DFT results

| formula | symmetry | functional | result |
|---|---|---|---|
| Ta3Ni20B6 | Fm-3m | r2SCAN meta-GGA | unscreened Drude plasma energy 2.44 eV; lowest-energy plasmon 20.63 eV; solar absorptivity of the opaque material 42 %; luminous transmittance of a 10 nm thick film 19 %; interband ε_2 averaged over 800–2500 nm 43 |
| tetragonal SrIr₂InSn | #129 | r2SCAN meta-GGA | unscreened Drude plasma energy 3.71 eV; minimum principal-axis bare plasma energy ħω_p,min 3.48 eV; lowest-energy plasmon 12.88 eV; LSPR quality factor −ε′/ε″ (λ = 633 nm) 0.25; solar absorptivity of the opaque material 41 %; luminous transmittance of a 10 nm thick film 28 % |
| A15 Mo₃Ge | #223 | r2SCAN meta-GGA | unscreened Drude plasma energy 5.83 eV; solar absorptivity of the opaque material 38 %; luminous transmittance of a 10 nm thick film 12 %; interband ε_2 averaged over 800–2500 nm 36 |
| monoclinic Sr₂InSn₃ | #8 | r2SCAN meta-GGA | unscreened Drude plasma energy 3.36 eV; minimum principal-axis bare plasma energy ħω_p,min 3.14 eV; lowest-energy plasmon 11.94 eV; LSPR quality factor −ε′/ε″ (λ = 633 nm) 0.03; solar absorptivity of the opaque material 42 %; luminous transmittance of a 10 nm thick film 21 % |
| cubic HfNi₄Cu | #216 | r2SCAN meta-GGA | unscreened Drude plasma energy 3.91 eV; lowest-energy plasmon 9.77 eV; LSPR quality factor −ε′/ε″ (λ = 633 nm) 0.55; solar absorptivity of the opaque material 36 %; luminous transmittance of a 10 nm thick film 25 %; interband ε_2 averaged over 800–2500 nm 59 |
| tetragonal LaPd₅InP₂ | #123 | r2SCAN meta-GGA | unscreened Drude plasma energy 4.15 eV; minimum principal-axis bare plasma energy ħω_p,min 4.07 eV; lowest-energy plasmon 13.42 eV; LSPR quality factor −ε′/ε″ (λ = 633 nm) 0.37; solar absorptivity of the opaque material 42 %; luminous transmittance of a 10 nm thick film 31 % |
| Fe2AuAl | P4mm | r2SCAN meta-GGA | unscreened Drude plasma energy 5.91 eV; minimum principal-axis bare plasma energy ħω_p,min 5.55 eV; lowest-energy plasmon 16.13 eV; LSPR quality factor −ε′/ε″ (λ = 633 nm) 0.14; solar absorptivity of the opaque material 35 %; luminous transmittance of a 10 nm thick film 27 % |
| tetragonal Ba₂IrPdN | #123 | r2SCAN+rVV10 | unscreened Drude plasma energy 4.00 eV; minimum principal-axis bare plasma energy ħω_p,min 1.26 eV; lowest-energy plasmon 10.99 eV; solar absorptivity of the opaque material 50 %; luminous transmittance of a 10 nm thick film 34 %; spectral width of the indefinite-permittivity range 0.19 eV |